Simulation summary

compound & space group & functional & magnetic anisotropy energy [meV per magnetic atom] & spin magnetisation [T] \\
\hline
Y3Ni8Pd & R3m & r2SCAN + SOC & -0.0082 & 0.11 \\